compound & space group & case & functional & remark & result & observed \\
\hline
TiAl & Pm-3m & on the lattice of FeAl & HSE06 & - & theoretical band gap 0.00 eV & unstrained TiAl (phase not stated): band gap 0 eV (metallic, no gap) \\
Ta2Mn3Fe & P6_3/mmc & - & r2SCAN & - & formation energy -0.08 eV per atom & - \\
Al2SiTe & I-42d & titanium-on-aluminum substitution (TiAl) & r2SCAN+rVV10 with HSE06 band edges & - & zero phonon line (electron capture at charge +1) 0.95 eV; relaxation energy (electron capture at charge +1) 0.11 eV; emission peak if radiative (electron capture at charge +1) 0.84 eV; emission width at 300 K (electron capture at charge +1) 0.18 eV & - \\
tetragonal BaSrTi2O6(100) [perovskite (110)] grown on orthorhombic Sb2S3(100) & - & - & r2SCAN+rVV10 with HSE06 band edges & - & valence offset (film less substrate) -1.73 eV; conduction offset (film less substrate) -0.205 eV & - \\
Ca6SiGeO2 & Fm-3m & - & LDA & - & shear modulus (Hill average) 57.88 GPa; Young's modulus (Hill average) 136.7 GPa; highest zone-centre vibration of the computed cell 410.1 cm⁻¹; Poisson's ratio (Hill average) 0.181; longitudinal speed of sound in a polycrystal 6.835 km/s; transverse speed of sound in a polycrystal 4.265 km/s & - \\
GdCoC & P4_2/mmc & - & r2SCAN & - & colour CIELAB (L*) 74; colour CIELAB (a*) 0.00; colour CIELAB (b*) 2; colour CIELAB (C*) 2 & - \\
Na2MgHf(PO4)2(SO4) & Cc & - & PBE0, of the electrons alone, at long wavelengths & - & birefringence 0.012; refractive index 1.569 & - \\
RbNa2NbO4 & I-42m & (112)-oriented surface & r2SCAN & - & surface energy 0.59 J/m² & - \\
Sc3NiZn2 & P-3m1 & at 9 GPa & PBEsol & - & volume 15.7 Å³ per atom & - \\
Co3GeTe4 & I-42m & ferromagnetic configuration & LDA & - & theoretical band gap 0.00 eV & - \\
silver(I) tricyanomethanide & Ima2 & - & r2SCAN with spin–orbit coupling & - & r2SCAN gap with the coupling 3.69 eV & - \\
melilite-type Sr2MnGe2O7 & - & - & r2SCAN+U and HSE06 & signs depend on the cell's orientation & piezoelectric strain coefficient (d14) 0.9 pC/N; piezoelectric strain coefficient (d36) -1.9 pC/N & - \\
LiMg2Hf2TaN6 & Fddd & (103)-oriented surface & PBEsol & - & surface energy 1.25 J/m² & - \\
Fe9Co7 & Pm-3m & - & PBEsol+DMFT at 600 K with a fixed double counting & - & magnetic ions' share of the states at the poorer edge of the gap by DMFT, taken as 0 if there is no gap or a wide band sets it 0.00 %; mean lasting moment of the Fe atoms by DMFT 2.27 μB & - \\
MgGaVO4 & P4122 & at 300 K & r2SCAN+U & - & lattice thermal conductivity (a) 32 W/(m K); lattice thermal conductivity (b) 32 W/(m K); lattice thermal conductivity (c) 31 W/(m K) & - \\
Nd2W2O7(TeO3)2 & P-1 & - & r2SCAN & - & elastic constant (C11) 175 GPa; elastic constant (C12) 54.8 GPa; elastic constant (C13) 48.8 GPa; elastic constant (C22) 131 GPa; elastic constant (C23) 25.9 GPa; elastic constant (C33) 111 GPa & - \\
NiZrF6 & R-3 & - & r2SCAN+U & - & rms displacement along one axis at 298 K (Ni) 0.085 Å; rms displacement along one axis at 298 K (Zr) 0.082 Å; rms displacement along one axis at 298 K (F) 0.126 Å & - \\
Ca2PdAuAs2 & P-6m2 & - & r2SCAN & - & elastic constant (C11) 159 GPa; elastic constant (C12) 95.7 GPa; elastic constant (C13) 30.3 GPa; elastic constant (C33) 83.8 GPa; elastic constant (C44) 24.2 GPa & - \\
La4CoPt & C2/c & - & r2SCAN & - & interband ε2 (3 eV) 11; interband ε2 (5 eV) 7.7 & - \\
ZrSn2 & Fddd & - & PBEsol with spin–orbit coupling & - & phonon energy below which half of the resistivity at 77 K lies 13 meV & - \\
Mg2Rh4AlSi & P4/mmm & - & r2SCAN & - & states at the Fermi level per eV per atom of its element (Rh 4d) 0.24; states at the Fermi level per eV per atom of its element (Al 3p) 0.11; states at the Fermi level per eV per atom of its element (Si 3p) 0.13 & - \\
Sc2HfZrO & P4/mmm & - & r2SCAN & - & mean Bader charge (Sc) 1.23 e; mean Bader charge (Hf) -1.25 e; mean Bader charge (Zr) 0.33 e; mean Bader charge (O) -1.54 e & - \\
Li2PtPoO6 & Pnn2 & - & HSE06 & - & theoretical least direct gap 1.88 eV; theoretical band gap with spin-orbit coupling 1.62 eV; theoretical least direct gap with spin-orbit coupling 1.88 eV & - \\
NiIrPt & P4mm & - & r2SCAN & - & nearest neighbours (Ni–Ir) 2.59 Å; nearest neighbours (Ni–Pt) 2.62 Å; nearest neighbours (Ir–Ir) 2.67 Å & - \\
NbSi7C3Ge5 & R3m & - & GFN1-xTB (tight binding) & - & density of states within about 0.4 eV of the Fermi level 0.463 states/eV per atom & - \\
AgAsTeO6 & P-31c & at a temperature of 300 K & r2SCAN & - & median free path (heat carriers) 8.6 nm; median speed (heat carriers) 2.4 km/s; median lifetime (heat carriers) 3.2 ps & - \\
Cu2MnSiSe4 & I-42m & (001)-plane biaxial strain: +1.6%, cell clamped out of plane & r2SCAN+rVV10 & - & largest spin moment on one atom 4.451 μB; energy relative to the unstrained cell 5.223 meV/atom; mean in-plane stress, positive in tension 2.369 GPa & - \\
U2N2Te & I4/mmm & +5.4% [100]/[001] shear strain & PBEsol & - & magnetic moment 0.80 μB per atom & - \\
Fe2Pd8Pt & C2/m & - & r2SCAN & - & states at the Fermi level 0.61 per eV per atom & - \\
Tl2Po5 & C2/m & - & r2SCAN+rVV10 & - & volume 37.2 Å³ per atom & - \\
NpCuAs2 & P4/nmm & - & r2SCAN & - & formation energy -0.80 eV per atom & - \\
Zr3Cu2Ga4 & C2/m & - & r2SCAN & - & field gradient Vzz (Cu) 1.69 ×10²¹ V/m²; field gradient's asymmetry (Cu) 0.49; quadrupole coupling size (Cu) 8.98 MHz; highest NQR line (Cu) 4.67 MHz & - \\